Calculated properties

Calculations on Ba4La4Sb3As [Amm2] with PBEsol yield a density of electronic states g(E) within roughly 0.4 eV on either side of the Fermi level of 1.072 states/eV per atom.
With r2SCAN, we obtain for Fe2TeS6 [P42/mnm] (at 15 GPa) a density of electronic states g(E) within roughly 0.4 eV on either side of the Fermi level of 0.423 states/eV per atom, a spin polarization ratio near the Fermi energy of -28.40 % and a highest spin magnetic moment among all atomic sites of 1.376 μB.